{"formula": "fergusonite LaNbO4", "sg": "C2/c", "case": "La on Nb's site", "xc": "DD-RSH-CAM", "ε(2+/+) − Ev [eV]": 1.82, "Ec − ε(2+/+) [eV]": 4.76, "ε(−/2−) − Ev [eV]": 2.08, "Ec − ε(−/2−) [eV]": 4.50}
{"formula": "MgZn2N2", "sg": "P-3m1", "xc": "GW (G0W0@r²SCAN)", "theoretical VBM–CBM gap [eV]": 1.6}
{"formula": "NaCl-type praseodymium phosphide", "xc": "r²SCAN+rVV10", "unscreened plasma frequency [eV]": 1.79, "√⟨v_F²⟩ [×10⁵ m/s]": 6.24, "ρλ [×10⁻¹⁶ Ω m²]": 97.8}
{"formula": "In4GeSb2Te", "sg": "I-42m", "xc": "r²SCAN + SOC", "remark": "The undoped crystal's own electrons and holes change the coefficient by 10 μV/K or more up to 10¹⁹ per cm³ at 300 K, up to 10¹⁹ at 600 K and up to 10¹⁹ at 900 K, and the second set's often at heavier doping and lower temperature too. Those values, of which some even have their sign reversed, hang on the gap, and on giving electrons and holes the same relaxation time. r2SCAN usually makes a gap too narrow. HSE06 gives these bands a gap of 0.22 eV", "number density of carriers of each sign without doping at 300 K [cm^-3]": 2.5e+17, "number density of carriers of each sign without doping at 600 K [cm^-3]": 1.3e+18, "number density of carriers of each sign without doping at 900 K [cm^-3]": 3.6e+18}
{"formula": "Sc2ZnIn5", "sg": "Amm2", "xc": "r2SCAN", "remark": "metallic, and in good metals electrons carry most of the heat", "K/μ": 2.53, "longitudinal wave velocity [km/s]": 3.86, "transverse sound velocity [km/s]": 1.96, "average speed of sound [km/s]": 2.20, "ΘD [K]": 235, "κ_min [W m-1 K-1]": 0.56}
{"formula": "ScPtAg", "sg": "Cmcm", "xc": "r2SCAN", "unscreened plasma frequency [eV]": 4.43, "√⟨v_F²⟩ [×10⁵ m/s]": 5.19, "ρλ [×10⁻¹⁶ Ω m²]": 15.0, "smallest principal plasma frequency [eV]": 2.83, "max. plasma freq. [eV]": 5.66, "resistivity × MFP along the best axis [×10⁻¹⁶ Ω m²]": 9.62}
{"formula": "DyMg2Cr3S8", "sg": "R-3m", "xc": "r2SCAN", "shear modulus μ [GPa]": 31, "Young's modulus E [GPa]": 83}
{"formula": "amorphous 23.5Y2O3–44.4ZnO–32.1SiO2 (mol%)", "xc": "r²SCAN+rVV10", "remark": "a learned potential made the glass", "mass density (ρ) [g/cm³]": 4.56}
{"formula": "Dy5NiPb3", "sg": "P63/mcm", "xc": "r2SCAN", "formation enthalpy [eV per atom]": -0.7}
{"formula": "Ba2MgNpO6", "sg": "Fm-3m", "xc": "HSE06", "theoretical VBM–CBM gap [eV]": 4.1}
{"formula": "Mn3Al2B2", "sg": "Cmmm", "xc": "PBEsol+DMFT at 600 K with a fixed double counting", "relative DMFT spectral weight of the magnetic ions at the poorer gap edge (taken as 0 for no gap or a gap set by a wide band) [%]": 0.00}
{"formula": "sodium hexathiohypodiphosphate", "sg": "C2/m", "case": "absolute temperature 300 K", "xc": "r2SCAN", "frequency below which phonons contribute 50% of κL in 100 nm grains [1/cm]": 53, "frequency below which phonons contribute 90% of κL in 100 nm grains [1/cm]": 164}